DFT results

When ordered LaIn0.5Ga0.5O3 in P21/c, #14 is calculated with r2SCAN shifted to the HSE06 gap, the refractive index n for 589 nm light polarised normal to (001) is 2.08, the n (E ∥ b, λ = 589 nm) is 2.10 and the index of refraction for a-polarized light (589 nm) is 2.11. When GeNb2Se4 in P21/c, #14 is calculated with r2SCAN+rVV10 shifted to the HSE06 gap, the index of refraction at 589 nm almost perpendicular to the ab-plane is 3.37, the n (E ∥ b, λ = 589 nm) is 4.16 and the refractive index for 589 nm light polarised at an angle of 3° to the a-axis is 4.77. When Na2LiP3O9·4H2O in P-1, #2 is calculated with r2SCAN shifted to the HSE06 gap, the n(589 nm) at 47° from c is 1.48, the n(589 nm) at 44° from c is 1.49 and the refractive index for 589 nm light polarised at an angle of 20° to the a-axis is 1.51. We ran r2SCAN shifted to the HSE06 gap on KHf2N3 (potassium hafnium nitride) in Cmcm, #63 and found that its index of refraction for a-polarized light (589 nm) is 2.57, its n (E ∥ b, λ = 589 nm) is 2.50 and its nc(589 nm) is 2.85. We ran r2SCAN+rVV10 shifted to the HSE06 gap on PtO2N2 in R-3m, #166 and found that its refractive index for 589 nm light polarised normal to the c axis is 2.35 and its nc(589 nm) is 1.95. We ran r2SCAN+rVV10 shifted to the HSE06 gap on YVSe4 (yttrium vanadium selenide) in P-1, #2 and found that its n(589 nm) at 16° from c is 3.16, its refractive index n at 25° from [010] (λ = 589 nm) is 3.45 and its refractive index for 589 nm light polarised at an angle of 14° to the a-axis is 3.89. We ran r2SCAN shifted to the HSE06 gap+SOC on CaYbH2Cl2 in P4mm, #99 and found that its refractive index for 589 nm light polarised normal to the c axis is 2.33 and its nc(589 nm) is 2.10. When MgGa2Br4 (magnesium gallium bromide) in C2/m, #12 is calculated with r2SCAN+rVV10 shifted to the HSE06 gap, the n (E ∥ b, λ = 589 nm) is 2.22, the refractive index for 589 nm light polarised at an angle of 7° to the a-axis is 2.23 and the index of refraction at 589 nm almost perpendicular to the ab-plane is 2.59. We ran r2SCAN shifted to the HSE06 gap on MgAlTiS4 (magnesium aluminum titanium sulfide) in Imma, #74 and found that its index of refraction for a-polarized light (589 nm) is 2.69, its n (E ∥ b, λ = 589 nm) is 2.52 and its nc(589 nm) is 2.67. When C5HF4N in Pnma, #62 is calculated with r2SCAN+rVV10 shifted to the HSE06 gap, the index of refraction for a-polarized light (589 nm) is 1.54, the n (E ∥ b, λ = 589 nm) is 1.89 and the nc(589 nm) is 1.66. We ran r2SCAN shifted to the HSE06 gap on AgBiCr2O8 (silver bismuth chromium oxide) in I-4, #82 and found that its refractive index for 589 nm light polarised normal to the c axis is 2.97 and its nc(589 nm) is 2.73. When RbK2PbCl5 (rubidium potassium lead chloride) in Immm, #71 is calculated with r2SCAN shifted to the HSE06 gap+SOC, the index of refraction for a-polarized light (589 nm) is 1.87, the n (E ∥ b, λ = 589 nm) is 1.72 and the nc(589 nm) is 1.75. We ran r2SCAN shifted to the HSE06 gap on Ca3LaP2N in Immm, #71 and found that its index of refraction for a-polarized light (589 nm) is 3.36, its n (E ∥ b, λ = 589 nm) is 3.09 and its nc(589 nm) is 2.91. When RbScSn2F8 (rubidium scandium tin fluoride) in P-1, #2 is calculated with r2SCAN shifted to the HSE06 gap, the refractive index n at 38° from [010] (λ = 589 nm) is 1.62, the refractive index for 589 nm light polarised at an angle of 42° to the a-axis is 1.68 and the index of refraction at 589 nm almost perpendicular to the ab-plane is 1.85. We ran r2SCAN shifted to the HSE06 gap on YIn(AsO4)2 in I-4m2, #119 and found that its refractive index for 589 nm light polarised normal to the c axis is 1.82 and its nc(589 nm) is 1.93. When C16H12Cl2O2 in P-1, #2 is calculated with r2SCAN+rVV10 shifted to the HSE06 gap, the n(589 nm) at 3° from c is 1.66, the refractive index n at 50° from [010] (λ = 589 nm) is 1.89 and the refractive index for 589 nm light polarised at an angle of 35° to the a-axis is 1.91. We ran r2SCAN+U shifted to the HSE06 gap on MgMn(SeO4)2 in I-4m2 and found that its refractive index for 589 nm light polarised normal to the c axis is 1.80 and its nc(589 nm) is 1.92. We ran r2SCAN shifted to the HSE06 gap on KAuH2 in Pnma and found that its index of refraction for a-polarized light (589 nm) is 2.09, its n (E ∥ b, λ = 589 nm) is 2.19 and its nc(589 nm) is 1.96. We ran r2SCAN shifted to the HSE06 gap on Rb3NiH5 (rubidium nickel hydride) in P4/mbm, #127 and found that its refractive index for 589 nm light polarised normal to the c axis is 1.75 and its nc(589 nm) is 1.74. When K6AgF12 (potassium silver fluoride) in R-3, #148 is calculated with r2SCAN shifted to the HSE06 gap, the refractive index for 589 nm light polarised normal to the c axis is 1.53 and the nc(589 nm) is 1.55. We ran r2SCAN shifted to the HSE06 gap on Dy4GaSbS9 in Aea2 and found that its index of refraction for a-polarized light (589 nm) is 2.92, its n (E ∥ b, λ = 589 nm) is 2.85 and its nc(589 nm) is 2.76. We ran r2SCAN shifted to the HSE06 gap on AgBi2F8 in C2/m and found that its refractive index for 589 nm light polarised at an angle of 52° to the a-axis is 1.79, its n(589 nm) at 33° from c is 2.04 and its RI (λ = 589 nm, close to the ac-plane normal) is 2.46. We ran r2SCAN shifted to the HSE06 gap+SOC on Cs3Pb2CdBr9 (cesium lead cadmium bromide) in P-3m1, #164 and found that its refractive index for 589 nm light polarised normal to the c axis is 2.23 and its nc(589 nm) is 2.24. We ran r2SCAN shifted to the HSE06 gap on ordered Ta1.8Nb0.2O5 in I-4, #82 and found that its refractive index for 589 nm light polarised normal to the c axis is 2.16 and its nc(589 nm) is 2.09. When Rb2SnF8 in C2/m is calculated with r2SCAN shifted to the HSE06 gap, the n(589 nm) at 7° from c is 1.37, the n (E ∥ b, λ = 589 nm) is 1.37 and the refractive index at 589 nm for light polarized almost perpendicular to the bc plane is 1.47. When NaAuO (sodium gold oxide) in I4/mmm, #139 is calculated with r2SCAN shifted to the HSE06 gap+SOC, the refractive index for 589 nm light polarised normal to the c axis is 2.52 and the nc(589 nm) is 2.24. When GaHPo in Cm is calculated with r2SCAN+rVV10 shifted to the HSE06 gap, the nc(589 nm) is 2.95, the index of refraction for a-polarized light (589 nm) is 3.46 and the n (E ∥ b, λ = 589 nm) is 3.47. When InGa2Cl7 in Pna21 is calculated with r2SCAN+rVV10 shifted to the HSE06 gap, the index of refraction for a-polarized light (589 nm) is 1.89, the n (E ∥ b, λ = 589 nm) is 1.88 and the nc(589 nm) is 1.87. When CaMo2O7 (calcium molybdenum oxide) in P21, #4 is calculated with r2SCAN shifted to the HSE06 gap, the refractive index for 589 nm light polarised at an angle of 33° to the a-axis is 1.83, the n(589 nm) at 22° from c is 1.87 and the n (E ∥ b, λ = 589 nm) is 1.87. We ran r2SCAN+rVV10 shifted to the HSE06 gap on Tl2AgAsCl6 in I4/m, #87 and found that its refractive index for 589 nm light polarised normal to the c axis is 2.43 and its nc(589 nm) is 2.49. We ran r2SCAN shifted to the HSE06 gap+SOC on Rb2PbCd2Se4 (rubidium lead cadmium selenide) in C2/m, #12 and found that its refractive index for 589 nm light polarised at an angle of 36° to the a-axis is 2.73, its n(589 nm) at 16° from c is 2.81 and its n (E ∥ b, λ = 589 nm) is 2.89. We ran r2SCAN shifted to the HSE06 gap on LiCuZrSeS2 in Cmcm and found that its index of refraction for a-polarized light (589 nm) is 3.45, its n (E ∥ b, λ = 589 nm) is 2.88 and its nc(589 nm) is 4.17.